DFT results

Calculations on Hf2NSe (R3m) with PBEsol yield an orientation-averaged ρλ product of 9.959 10⁻¹⁶ Ω m², an in-plane ρλ product of 11.09 10⁻¹⁶ Ω m², a (ρλ)_c of 8.275 10⁻¹⁶ Ω m², a Poisson's ratio (Hill) of 0.283, a polycrystalline longitudinal sound velocity of 4.876 km/s and a polycrystalline transverse sound velocity of 2.684 km/s.

Calculations on hexagonal ordered W0.5Mo0.5Si (P-6m2) with PBEsol yield an orientation-averaged ρλ product of 16.86 10⁻¹⁶ Ω m², an in-plane ρλ product of 18.28 10⁻¹⁶ Ω m², a (ρλ)_c of 14.59 10⁻¹⁶ Ω m², a Poisson's ratio (Hill) of 0.284, a polycrystalline longitudinal sound velocity of 6.240 km/s and a polycrystalline transverse sound velocity of 3.427 km/s.

Calculations on Nb2AuC (R-3m) with PBEsol yield an orientation-averaged ρλ product of 10.90 10⁻¹⁶ Ω m², an in-plane ρλ product of 9.211 10⁻¹⁶ Ω m², a (ρλ)_c of 17.24 10⁻¹⁶ Ω m², a Poisson's ratio (Hill) of 0.311, a polycrystalline longitudinal sound velocity of 5.452 km/s and a polycrystalline transverse sound velocity of 2.854 km/s.